DFT results

According to DFT-r2SCAN, AcBiO2Se (space group I4mm) has an electronic permittivity of 7.34, a lowest optical vibration at Γ of 52 cm⁻¹, a highest vibration at Γ, with the longitudinal shift of 507 cm⁻¹ and a mean frequency of the polar vibrations of 63 cm⁻¹.

At the DFT-r2SCAN level, wolframite-type ScNbO4 (space group P2/c) shows an electronic permittivity of 4.99.

According to DFT-r2SCAN, NaAlF4 (space group P2_1/c) has an electronic permittivity of 1.86, a lowest optical vibration of 60 cm⁻¹, a highest vibration at Γ, with the longitudinal shift of 824 cm⁻¹ and a polar coupling factor 1/ε∞ − 1/ε0 of 0.382.

According to DFT-r2SCAN, ScZr2O5Br (space group Pmmn) has an electronic permittivity of 4.50.

According to DFT-r2SCAN, Ba2PbZrO6 (space group P4/mbm) has an electronic permittivity of 5.08, a lowest optical vibration at Γ of 46 cm⁻¹, a highest vibration at Γ, with the longitudinal shift of 759 cm⁻¹ and a mean frequency of the polar vibrations of 150 cm⁻¹.

At the DFT-r2SCAN level, NaTaO3 (space group R-3) shows an electronic permittivity of 3.50, a lowest optical vibration at Γ of 117 cm⁻¹ and a highest vibration at Γ, with the longitudinal shift of 807 cm⁻¹.

According to DFT-r2SCAN, LiAuS (space group Cmme) has an electronic permittivity of 5.95, a lowest optical vibration at Γ of 34 cm⁻¹ and a highest vibration at Γ, with the longitudinal shift of 420 cm⁻¹.

According to DFT-r2SCAN, Cs2CaF4 (space group I4/mmm) has an electronic permittivity of 2.24, a lowest optical vibration of 54 cm⁻¹ and a top vibration frequency of 444 cm⁻¹.

According to DFT-r2SCAN, YB3O6 (space group Ibam) has an electronic permittivity of 3.07.

At the DFT-r2SCAN level, schafarzikite-type MgSb2O4 shows an electronic permittivity of 4.21, a lowest optical vibration at Γ of 57 cm⁻¹, a highest vibration at Γ, with the longitudinal shift of 751 cm⁻¹ and a mean frequency of the polar vibrations of 170 cm⁻¹.

According to DFT-r2SCAN, Bi3ScO3F6 (space group R-3) has an electronic permittivity of 3.47, a lowest optical vibration at Γ of 49 cm⁻¹, a highest vibration at Γ, with the longitudinal shift of 599 cm⁻¹ and a least principal static permittivity of 11.90.

According to DFT-r2SCAN, Ba2H2ICl (space group P4mm) has an electronic permittivity of 3.68.